Calculated properties

## C₄H₆AgN₃O₅ (space group Pnma)
r²SCAN+rVV10 shifted to the HSE06 gap results
lowest photon energy with direct absorption coefficient α<sub>dir</sub> ≥ 1 μm⁻¹: 4.48 eV
calculated optical absorption onset relative to E<sub>g</sub>: 0.27 eV
lowest photon energy with direct absorption coefficient α<sub>dir</sub> ≥ 10 μm⁻¹: 5.37 eV
direct-transition absorption coefficient α(589 nm): 0.00 per μm
photovoltaic efficiency limit of a 0.5 μm film from direct optical transitions: 0.0 %

## ordered Sr<sub>1.5</sub>Ca<sub>1.5</sub>As<sub>2</sub>N (space group P-62m, no. 189)
MS-B86bl results
cell volume per atom: 25.5 Å3/atom

## MgRh<sub>3</sub>Sb<sub>4</sub> (space group P-3m1, no. 164), nonmagnetic calculation
r²SCAN+rVV10 results
crystal density: 8.37 g/cm^3
cohesive energy E<sub>c</sub>: 4.28 eV/atom
electronic DOS g(E<sub>F</sub>): 0.498 per eV per atom

## Co_Ti substitutional defect at the Si(001)/C49-TiSi<sub>2</sub>(010) interface, 1.69×10¹⁴ atoms/cm²
r²SCAN results
remark: another sort of site lies lower; the contact is strongly strained; a lone dopant may differ; an idealized interface; this method failed its lab check
E<sub>seg</sub> (bulk C49-TiSi<sub>2</sub> → interface): -1.70 eV

## Rb2ZnI4 (space group P21/m), (001) surface, ending in Rb over I, from the bulk band edges
r²SCAN+rVV10 results
E<sub>vac</sub> − E<sub>VBM</sub>: 5.38 eV

## AlNiRhY<sub>2</sub> (space group Imm2, no. 44), (100) face, d<sub>slab</sub> = 4.1 Å
mBEEF results
remark: doubtful
DOS near E<sub>F</sub> (about ±0.2 eV): 0.739 states/eV per atom

## CGeSc<sub>4</sub>Si (space group Cmcm, no. 63)
HSE results
calculated electronic band gap: 0.00 eV

## Mg2C3 (space group Pnnm)
r²SCAN results
min. optical phonon freq. at Γ (imag. as negative): 109.5 cm-1
average electronic part of the relative permittivity: 5.148
polarization-averaged long-wavelength refractive index: 2.269

## La2YPd2AgIn3 (space group Amm2)
r²SCAN results
small-sphere absorption in water over the 400–700 nm range: 17 μm²/μm³
small-sphere absorption in water over the 700–1350 nm range: 4.9 μm²/μm³

## AsMg<sub>2</sub>Rh<sub>2</sub> (space group P4/mbm, no. 127)
r²SCAN results
interband part of Im ε(ω) at a photon energy of 3 eV: 12
interband part of Im ε(ω) at a photon energy of 5 eV: 6.5

## lead titanium oxide (space group P2<sub>1</sub>/m, no. 11)
r²SCAN+rVV10 results
effective mass of holes at 4° to the bc-plane normal: 1.1 m_e
b-axis hole mass m<sub>h</sub>,b: 1.2 m_e
m<sub>h</sub> at 4° to [001]: 2.1 m_e

## U4ReOsAl6 (space group P-3m1), +1.5% uniaxial strain along [0001]
MS-B86bl results
calculated electronic band gap: 0.00 eV

## BeCu<sub>2</sub>Se<sub>4</sub>Si (space group I-42m, no. 121), holes
r²SCAN with spin–orbit coupling results
remark: The undoped crystal's own electrons and holes change the coefficient by 10 μV/K or more up to 10¹⁸ per cm³ at 900 K, and the second set's often at heavier doping and lower temperature too. Those values hang on the gap, and on giving electrons and holes the same relaxation time. r2SCAN usually makes a gap too narrow. HSE06 gives these bands a gap of 1.63 eV
900 K Seebeck coefficient when doped to 1e+18 carriers per cubic centimeter: 495 μV K⁻¹
900 K Seebeck coefficient when doped to 1e+19 carriers per cubic centimeter: 508 μV K⁻¹
900 K Seebeck coefficient when doped to 1e+20 carriers per cubic centimeter: 318 μV K⁻¹
900 K Seebeck coefficient when doped to 1e+21 carriers per cubic centimeter: 159 μV K⁻¹

## CaPu<sub>2</sub>S<sub>6</sub>Tl<sub>3</sub> (space group C2/m, no. 12)
r²SCAN+rVV10 results
calculated electronic band gap: 0.12 eV

## CoHfNiZn (space group F-43m, no. 216)
r²SCAN results
interband part of Im ε(ω) at a photon energy of 3 eV: 10
interband part of Im ε(ω) at a photon energy of 5 eV: 12

## ClHgTe (space group C2/m, no. 12)
r²SCAN+rVV10 results
single-layer electron affinity: 4.00 eV
monolayer thickness between outermost atomic centers: 3.32 angstrom
centre-to-centre layer separation in the crystal: 5.73 angstrom
closest atomic contact between neighboring layers: 3.26 angstrom

## DyTl<sub>3</sub> (space group Pm-3m, no. 221)
r²SCAN results
elastic stiffness constant C<sub>11</sub>: 73.7 GPa
elastic stiffness constant C<sub>12</sub>: 46.8 GPa
elastic stiffness constant C<sub>44</sub>: 21.9 GPa

## B<sub>2</sub>BaCdO<sub>5</sub> (space group C2, no. 5)
r²SCAN results
min. optical phonon freq. at Γ (imag. as negative): 51.44 cm-1
average electronic part of the relative permittivity: 3.004
polarization-averaged long-wavelength refractive index: 1.733

## Li8PoO6 (space group R-3)
r²SCAN results
E<sub>hull</sub>: 17 meV per atom
cohesive energy E<sub>c</sub>: 3.95 eV/atom
crystal density: 4.15 g/cm^3
formation enthalpy with spin-orbit coupling: -1.782 eV/atom

## double perovskite Ba₂SmSbO₆
r²SCAN with the gap of HSE06, with independent particles results
Im(ñ) of the film at 193 nm: 0.05
n<sub>film</sub>(193 nm): 2.63

## Sr2Ge2Se5 (space group P21/c), Se vacancy, site 4e at 0.1 0.09 0.94
HSE results
remark: further charges may be stable
charge-state transition level (+/2+) referenced to the VBM: 0.38 eV
charge-state transition level (+/2+) under the CBM: 1.76 eV
charge-state transition level (0/+) referenced to the VBM: 0.53 eV
donor ionization energy (0/+): 1.61 eV
charge-state transition level (2-/0) referenced to the VBM: 1.92 eV
charge-state transition level (2-/0) under the CBM: 0.23 eV

## O<sub>5</sub>Sc<sub>2</sub>Sn (space group P-1, no. 2)
r²SCAN+rVV10 results
cell volume per atom: 11.6 Å3/atom

## MnSe<sub>6</sub>Ti<sub>2</sub> (space group C2/m, no. 12), In substituting for Ti, 1/6 substitution
r²SCAN+rVV10 results
lattice constant a: 13.54 angstrom
b lattice parameter: 3.589 angstrom
c-axis lattice parameter: 8.670 angstrom
average distance from the dopant site to its 6 nearest neighbors: 2.701 angstrom
relative change in volume per atom: 1.982 %

## C15 PrPt<sub>2</sub>, holes
r²SCAN with spin–orbit coupling results
remark: The undoped crystal's own electrons and holes change the coefficient by 10 μV/K or more up to 10²¹ per cm³ at 300 K, up to 10²¹ at 600 K and up to 10²¹ at 900 K, and the second set's often at heavier doping and lower temperature too. Those values hang on the overlap, and on giving electrons and holes the same relaxation time
peak relaxation-time-normalized power factor at 300 K: 8.1 ×10¹⁰ W/(m K² s)
peak relaxation-time-normalized power factor at 600 K: 23 ×10¹⁰ W/(m K² s)
peak relaxation-time-normalized power factor at 900 K: 31 ×10¹⁰ W/(m K² s)

## copper interstitial defect at the interface formed by Si<sub>0.75</sub>Ge<sub>0.25</sub> on the (001) face of silicon, 1.69×10¹⁴ atoms/cm²
r²SCAN results
remark: the alloy is an ordered stand-in
interstitial site energy in the bulk-like region of Si, referenced to the main interfacial site: 0.03 eV
interstitial site energy at the interface, referenced to the main interface site: 0.00 eV
ΔE (main interface site → interstitial site in bulk Si<sub>0.75</sub>Ge<sub>0.25</sub>): 0.08 eV

## Ca2AgAuAs2, (11-20) film, about 9 Å thick, with Hg for the outermost Ag
GGA-PBEsol results
DOS near E<sub>F</sub> (about ±0.2 eV): 0.376 states/eV per atom

## GeSi<sub>7</sub>TaW<sub>3</sub> (space group P4mm, no. 99)
GGA-PBEsol results
elastic constant C<sub>33</sub>: 506.3 GPa
elastic constant C<sub>44</sub>: 206.2 GPa
Poisson's ratio (Voigt–Reuss–Hill average): 0.192

## Li2MnV2S6 (space group C2/m)
HSE results
calculated E<sub>g</sub> (direct): 0.23 eV

## Ag<sub>2</sub>MgS<sub>4</sub>Si (space group I-4, no. 82)
r²SCAN results
mean vibrational wavenumber of the Ag sublattice: 66 cm-1
mean vibrational wavenumber of the Mg sublattice: 254 cm-1
mean vibrational wavenumber of the Si sublattice: 385 cm-1
mean vibrational wavenumber of the S sublattice: 258 cm-1

## Ca<sub>2</sub>InIr<sub>2</sub>, (100) surface slab, approximately 10 Å thick, indexed in the unit cell of the ordered structure
GAM results
DOS near E<sub>F</sub> (about ±0.2 eV): 0.510 states/eV per atom

## Bi<sub>2</sub>O<sub>7</sub>Sr<sub>2</sub> (space group Imma, no. 74), La substituting for Sr, 4a (0, 0, 0)
r²SCAN with HSE06 band edges results
remark: further charges may be stable; Its formation energy is below zero at every Fermi level, so either the crystal takes up this defect in bulk, or a competing phase that would limit it isn't listed
donor ionization energy (0/+): 0.01 eV

## Br<sub>3</sub>CdIn (space group Pnma, no. 62)
HSE results
calculated E<sub>g</sub> (direct): 2.91 eV
calculated band gap including spin-orbit coupling: 2.64 eV